Calculated properties

At the r²SCAN level, Sr3YIrO6 (space group R-3c) shows a m*_DOS (electrons) of 4.8 mₑ, a 300 K effective density of conduction-band states N_C of 2.6e+20 per cm³, an E_CB2 − E_CB1 of 0.08 eV, an effective mass of a hole (m*_h) of 4.5 mₑ, a density-of-states mass m_d* for holes of 8.7 mₑ and an effective density of states in the valence band at 300 K of 6.4e+20 per cm³.

According to r²SCAN, the random-alloy phase of Co2Mn0.25Hf0.75Sn (space group Fm-3m) has an alloy formation energy relative to the end members of 17.1 meV per atom, an interaction parameter of mixing Ω_mix of 0.364 eV per shared site, a spin magnetisation per atom of 0.69 μ_B/atom, a ρ_calc of 10.9 g cm⁻³ and a relative volume deviation from Vegard's law of 0.5 %.